Task: estimate the r²SCAN+rVV10 result for C4H12CuN10O2 (P21/c).
Answer: me* at 2° from a 15 m_e

Q: What does r²SCAN+rVV10 with HSE06 band edges give for F-43m HfPdSn(100) on P21/c La2SiO5(010)?
A: The valence band lineup (HfPdSn measured from La₂SiO₅) is 3.68 eV and the conduction band lineup (HfPdSn measured from La₂SiO₅) is -1.98 eV.

Task: estimate the r2SCAN meta-GGA result for tetragonal HfBiBa₂O₆ (I4/m, #87).
Answer: Bi quadrupolar coupling constant CQ (absolute value) 9.92 MHz, position of the highest-frequency peak in the bismuth NQR spectrum 1.65 MHz, hafnium electric field gradient (Vzz) 1.15 ×10²¹ V/m², EFG asymmetry parameter η at the Hf site 0.00, Hf quadrupolar coupling constant CQ (absolute value) 94.0 MHz and position of the highest-frequency peak in the hafnium NQR spectrum 20.1 MHz

Task: estimate the r2SCAN meta-GGA result for orthorhombic Ti₂PbCaO₆ (Pmm2, #25).
Answer: softest optical mode frequency at q = 0 (negative if unstable) 83.88 cm-1, mean κ_lat (T = 300 K) 3.875 W m⁻¹ K⁻¹ and isotopically pure lattice thermal conductivity κ_pure at 300 K, averaged over x, y and z 3.885 W m⁻¹ K⁻¹